First-principles data

L12 Ag$_3$Au | GGA-PBEsol | unit cell volume 66.72 Å³ | number of formula units Z 1